At the r2SCAN level, κ-gallium oxide shows a D_calc of 6.13 g cm⁻³, a formation energy ΔEcp relative to the most competing phases of 16 meV per atom and a cohesive energy Ec of 4.91 eV/atom. Experimentally, Ga2O3 (C2/m) has a cohesive energy of 4.94 eV per atom (heats of formation). Experimentally, Ga2O3 (corundum, R-3c) has a density of 6.44 g/cm³ (calculated from unit cell).

According to r²SCAN+rVV10, ordered AuBr0.5Cl0.5 (Pmma) has a D_calc of 8.06 g cm⁻³, a formation energy ΔEcp relative to the most competing phases of 20 meV per atom and a cohesive energy Ec of 2.80 eV/atom.